[r2SCAN+rVV10] O6 Pu1 S1 (space group C2/m, no. 12): E_exf = 11.0 meV/Å^2, exfoliation energy without dispersion correction = -0.60 meV/Å^2
[r2SCAN+rVV10] FeNbS3 (space group P21/m): E_exf = 21.0 meV/Å^2
[r2SCAN+rVV10] Bi3 In4 Te1 (space group P4mm, no. 99): E_exf = 28.9 meV/Å^2, exfoliation energy without dispersion correction = 13.1 meV/Å^2
[r2SCAN+rVV10] C14H6Ag2N2NiO10 (space group P-1, no. 2): E_exf = 24.7 meV/Å^2, E_exf = 31 meV/atom, monolayer ionization energy = 3.83 eV, electron affinity of the monolayer = 1.81 eV